Computed values

## Pd on SiGe(001)
r²SCAN with HSE06 band edges results
barrier height ΦBn: 0.74 eV
barrier height ΦBp: 0.29 eV

## amorphous Ga2O3 on GaP
r²SCAN with hybrid band edges results
remark: a learned potential made the glass; this method failed its lab check
electron injection barrier: -0.652 eV
hole injection barrier: 3.101 eV

## α-Ga2O3(0001)–SrSi interface
r²SCAN with HSE06 band edges results
remark: this method failed its lab check
barrier height ΦBn: 0.03 eV
barrier height ΦBp: 4.60 eV

## 4H-SiC(000-1)–PtZn interface
r²SCAN with HSE06 band edges results
remark: this method failed its lab check
barrier height ΦBn: 1.20 eV
barrier height ΦBp: 1.94 eV